Calculated properties

RuCuAg₂O₄ in P2/m / r2SCANh / volume 13 Å³/atom
Co₄MnHf₅ in P4/mmm / r²SCAN / site moments (Mn) -0.29 μB
FeLiF₄ in I4̄ / r²SCAN / energy of formation -2.7 eV/atom
anhydrite (CaSO4) in Cmcm, Cl on O's site, site 8g at 0.17 0.51 0.25, in the growth that favours it most / r2SCAN with HSE06 band edges / formation energy with Fermi level in mid gap 2.72 eV
Co₄YBaP₄ in P4/mmm, at 3 GPa / PBEsol+DMFT / largest lasting moment of a d shell in the paramagnet 0.233 μB / largest instantaneous moment of a d shell 1.386 μB / mass enhancement of the quasiparticles 1.392
NbK₂I₈ in C2/m / r2SCAN+rVV10 / energy of formation -0.8 eV/atom
CoBi₃O₆ in Cmc2₁ / r2SCAN+U shifted to the HSE06 gap / refractive index at long wavelengths 2.39 / electronic permittivity 5.69 / refractive index at 589 nm 2.55 / birefringence at long wavelengths 0.138 / birefringence at 589 nm 0.203 / onset of direct absorption at 1 per μm 2.66 eV
In₅Pd₃Ba in Cmcm / r²SCAN / interband ε2 (3 eV) 9.6 / interband ε2 (5 eV) 5.0
I4₁/amd Sn(100)/Fm3̄m Rh₂P(110), lattice match 2 / r2SCAN+rVV10 / work of separation 2.14 J/m² / shortest distance across 2.65 Å / contact potential -0.772 eV
tetragonal BiOCl / r2SCAN+rVV10 / nearest neighbours (Bi–O) 2.31 Å / nearest neighbours (Bi–Cl) 3.05 Å
Zr2CrIn in P4/mmm / r²SCAN / theoretical band gap 0.0 eV
wurtzite-stannite CdLi₂GeS₄ / r²SCAN (remark: without LO-TO splitting) / top optical phonon 415 cm-1